Calculated properties

compound & symmetry & method & result \\
\hline
SrYAu & P4/nmm & DFT-r2SCAN & E_above_hull 69 meV per atom; crystal binding energy relative to isolated atoms 3.69 eV per atom; Fermi-level density of states 1.27 per eV per atom; bare linear specific-heat coefficient γb 8.97 mJ/(mol K²); crystallographic density Dx 6.41 g/cc; ΔHf (incl. SOC) -0.615 eV per atom \\
La3Ag4Au2 & C2/m & DFT-r2SCAN & E_above_hull 34 meV per atom; crystal binding energy relative to isolated atoms 3.86 eV per atom; Fermi-level density of states 0.79 per eV per atom; bare linear specific-heat coefficient γb 16.65 mJ/(mol K²); crystallographic density Dx 9.36 g/cc; ΔHf (incl. SOC) -0.521 eV per atom \\
Ti2PdAl & P4/mmm & DFT-r2SCAN & E_above_hull 6 meV per atom; crystal binding energy relative to isolated atoms 4.81 eV per atom; Fermi-level density of states 0.57 per eV per atom; bare linear specific-heat coefficient γb 5.40 mJ/(mol K²); crystallographic density Dx 6.04 g/cc \\
Cs3Tl2Br5Cl2 & I4/mmm & r2SCAN+rVV10 & E_above_hull 50 meV per atom; crystal binding energy relative to isolated atoms 2.90 eV per atom; Fermi-level density of states 0.17 per eV per atom; bare linear specific-heat coefficient γb 4.8 mJ/(mol K²); crystallographic density Dx 4.57 g/cc; ΔHf (incl. SOC) -1.455 eV per atom \\
Sr3In2Ge4 & C2/m & DFT-r2SCAN & E_above_hull 36 meV per atom; crystal binding energy relative to isolated atoms 3.41 eV per atom; Fermi-level density of states 0.07 per eV per atom; bare linear specific-heat coefficient γb 1.44 mJ/(mol K²); crystallographic density Dx 5.40 g/cc \\
Eu2Co(BO3)2 & C2/m & r2SCAN+U & E_above_hull 82 meV per atom; Fermi-level density of states 0.35 per eV per atom; bare linear specific-heat coefficient γb 9.1 mJ/(mol K²); crystallographic density Dx 6.41 g/cc \\
ordered HgTe0.2Se0.8 & P3m1 & r2SCAN+rVV10 & E_above_hull 34 meV per atom; crystal binding energy relative to isolated atoms 1.90 eV per atom; Fermi-level density of states 0.03 per eV per atom; bare linear specific-heat coefficient γb 0.14 mJ/(mol K²); crystallographic density Dx 7.97 g/cc; ΔHf (incl. SOC) -0.214 eV per atom \\
Au6Ga2Al & P-62m & DFT-r2SCAN & E_above_hull 95 meV per atom; crystal binding energy relative to isolated atoms 3.43 eV per atom; Fermi-level density of states 0.28 per eV per atom; bare linear specific-heat coefficient γb 5.94 mJ/(mol K²); crystallographic density Dx 14.23 g/cc; ΔHf (incl. SOC) -0.123 eV per atom \\